First-principles data

calcium indate (Fd-3m, No. 227), vacancy on the O sublattice (V(O))
functional: r²SCAN with HSE06 band edges
remark: further charges may be stable
unpaired electrons (charge +2): 0.00
unpaired electrons (charge +1): 1
unpaired electrons (charge 0): 0.00

Al4BaO7 (Pmn2_1, No. 31), Ba self-interstitial (Ba(i))
functional: r²SCAN with HSE06 band edges
remark: further charges may be stable
unpaired electrons (charge +2): 0.00
unpaired electrons (charge +1): 1

H-lanthanum borate, O self-interstitial (O(i))
functional: r²SCAN with HSE06 band edges
remark: further charges may be stable
unpaired electrons (charge +1): 1
unpaired electrons (charge 0): 0.00
unpaired electrons (charge -2): 0.00

BaZnTe2O7 (Ama2), interstitial H
functional: r²SCAN with HSE06 band edges
unpaired electrons (charge +1): 0.00
unpaired electrons (charge 0): 1
unpaired electrons (charge -1): 0.00

MgO6Sr2Te (C2/m, No. 12), vacancy on the O sublattice (V(O)), Wyckoff position 8j (0.02, 0.26, 0.28)
functional: r²SCAN with HSE06 band edges
remark: further charges may be stable
unpaired electrons (charge +2): 0.00
unpaired electrons (charge +1): 1
unpaired electrons (charge 0): 0.00

PtSeSn (Pca2_1, No. 29), vacancy on the Sn sublattice (V(Sn))
functional: r²SCAN with HSE06 band edges
unpaired electrons (charge +2): 0.00
unpaired electrons (charge +1): 1
unpaired electrons (charge 0): 0.00

3C-SiC (F-43m), interstitial Pt
functional: r²SCAN with HSE06 band edges
remark: further charges may be stable
unpaired electrons (charge +2): 0.00
unpaired electrons (charge +1): 1
unpaired electrons (charge 0): 0.00

SrO3 (Aea2), interstitial H
functional: r²SCAN with HSE06 band edges
unpaired electrons (charge 0): 1
unpaired electrons (charge -1): 0.00